Compound, Space group, System, Theory, Remark, Average volume per atom [Å3/atom]
HgAlSbSe, R3m, -, GGA-PBEsol, -, 29.0
KCa₂IO₆, Pmn2₁, -, r²SCAN, -, 14.6
TiVWMn, F4̄3m, -, r²SCAN, -, 14.0
BaCo₂In₉, P6/mmm, -, r²SCAN, -, 23.5
MnFePdGa, F4̄3m, -, r²SCAN, doubtful, 13.7
Ti₃SiB, Cmcm, -, optPBE-vdW, -, 14.4
SiC₂N₄, Pn3̄m, under biaxial strain of +2% in the (001) plane, r²SCAN, -, 20.8
NaRhF6, R-3, +1% biaxial strain in the (0001) plane, SevenNet-l3i5 (machine-learned potential), -, 15.8